Simulation summary

We ran PET-OMat, quasi-harmonic to first order, at constant pressure, on a structure that the potential relaxed and DFT didn't on Na13Ca2U2P3 in R-3m and found that its heat capacity at constant pressure at 300 K by a learned potential is 502 J/(mol K). Measurements on YIn3 (Pm-3m) find a linear thermal expansion coefficient of 18.2 10⁻⁶/K (293 K, X-ray diffraction). When AuCu3-type YIn3 is calculated with GGA-PBEsol, the frequency of the lowest Γ-point optical mode (negative values denote imaginary frequencies) is 94.73 cm^-1, the orientation-averaged linear thermal expansion coefficient αL(300 K) is 17.34 10⁻⁶/K, the heat-capacity-weighted average of the mode Grüneisen parameters at room temperature is 1.899, the Cp(300 K) is 101.64 J/(mol K) and the standard entropy at 298.15 K is 176.72 J/(mol K). We ran a learned potential, harmonic, on a structure that the potential relaxed and DFT didn't on the yttrium mercury telluride Y4HgTe3 in Pm-3m and found that its upper-to-lower edge frequency ratio of the lowest phonon band gap (machine-learning potential, 1 if no gap) is 1, its zero-point vibrational energy (ZPVE) from a machine-learning interatomic potential is 21.7 meV/atom and its S_vib (298 K, MLIP) is 336.8 J/(mol K). We ran r2SCAN, quasi-harmonic to first order, at constant pressure on the Os-Ti-Al compound Os2TiAl in Fm-3m and found that its r2SCAN-calculated heat capacity Cp at room temperature is 92.8 J/(mol K). We ran r2SCAN+rVV10, harmonic, at constant volume on FrBHBr3 in Pnma and found that its molar heat capacity at constant volume at 298 K (harmonic, r²SCAN) is 117.0 J/(mol K). Experiment gives TiB2 (P6/mmm) a linear thermal expansion coefficient of 8.1 10⁻⁶/K (commercial ceramic), a heat capacity of 10.58 cal/(mol K) (298 K) and a standard entropy of 6.808 cal/(mol K) (298 K). When hexagonal TiB2 is calculated with GGA-PBE, the orientation-averaged linear thermal expansion coefficient αL(300 K) is 4.956 10⁻⁶/K, the heat-capacity-weighted average of the mode Grüneisen parameters at room temperature is 1.310, the Cp(300 K) is 44.55 J/(mol K) and the standard entropy at 298.15 K is 27.969 J/(mol K). In the lab, ZnS (P63mc) shows a linear thermal expansion coefficient of 6.2 10⁻⁶/K (wurtzite 2H, 298 K, average coefficient). In the lab, ZnS (phase not stated) shows a Grüneisen parameter of 0.76 (298 K). In the lab, ZnS (sphalerite, F-43m) shows a heat capacity of 45.4 J/(mol K) (298 K). When wurtzite ZnS in P63mc is calculated with GGA-PBEsol, the frequency of the lowest Γ-point optical mode (negative values denote imaginary frequencies) is 68.95 cm^-1, the orientation-averaged linear thermal expansion coefficient αL(300 K) is 6.502 10⁻⁶/K, the linear thermal expansion coefficient perpendicular to the c axis at room temperature is 6.879 10⁻⁶/K, the αc at room temperature is 5.747 10⁻⁶/K, the heat-capacity-weighted average of the mode Grüneisen parameters at room temperature is 0.792 and the Cp(300 K) is 45.20 J/(mol K). When the sodium gold telluride NaAuTe in P6_3/mmc (element: Na) is calculated with PET-MAD, harmonic (on a structure that the potential relaxed and DFT didn't), the upper-to-lower edge frequency ratio of the lowest phonon band gap (machine-learning potential, 1 if no gap) is 1.08, the zero-point vibrational energy (ZPVE) from a machine-learning interatomic potential is 15.9 meV/atom, the S_vib (298 K, MLIP) is 157.2 J/(mol K), the MLIP harmonic CV(298 K) is 73.5 J/(mol K), the Na-projected average phonon frequency ⟨ω⟩ (ML potential) is 100 cm^-1 and the rms displacement of Na along one axis at 298 K from a machine-learned potential is 0.213 angstrom.